Calculated properties

Task: estimate the PET-OMat-S (machine-learned potential) result for Ni₄GeS₄Se [R3m].
Answer: bulk modulus 101 GPa